We ran r²SCAN+rVV10 on Hg₂P₂O₇·2H₂O (space group P1̄) and found that its formation energy is -1.5 eV per atom. When TlC₄N₄H₂ (space group C2/c) is calculated with DFT-r2SCAN, the formation energy is 0.1 eV per atom. We ran DFT-r2SCAN on Ho(SeO₃)Cl (space group Pnma) and found that its formation energy is -2.2 eV per atom. We ran DFT-r2SCAN on Sr2IO6 (space group P4/mnc) and found that its formation energy is -1.7 eV per atom. We ran DFT-r2SCAN on Zr₆NiZn₂ intermetallic (space group P6̄2m) and found that its formation energy is -0.2 eV per atom. We ran DFT-r2SCAN on B1 LaS and found that its formation energy is -2.4 eV per atom. Experiment gives LaS (Fm-3m) a formation enthalpy of -456 kJ/mol (298 K). We ran r²SCAN+U on Lu2MnO4 (space group P21/c) and found that its formation energy is -3.3 eV per atom. When silver chromium tin selenide (AgCrSnSe₃) (space group Cmcm) is calculated with DFT-r2SCAN, the formation energy is -0.5 eV per atom. When Mg₂Co₂In intermetallic (space group P4/mbm) is calculated with DFT-r2SCAN, the formation energy is 0.1 eV per atom. We ran DFT-HSE06 on double perovskite Ba₂MgWO₆ and found that its formation energy is -2.8 eV per atom. When gadolinium rhodium hydride (GdRhH₆) (space group R3̄m) is calculated with SevenNet-0 (machine-learned potential), the formation energy is -0.4 eV per atom. When ordered V₂Ga₂.₅Al₀.₅ (space group P4/m) is calculated with DFT-r2SCAN, the formation energy is -0.2 eV per atom.